DFT results

Task: estimate the MS-PBEl result for HfRb4Te4 (I-42m) (remark: doubtful).
Answer: electron effective mass 1.31 m_e